HSE06 predicts that PdPtSe4 [Pca2_1, #29] has a calculated band gap of 0.00 eV.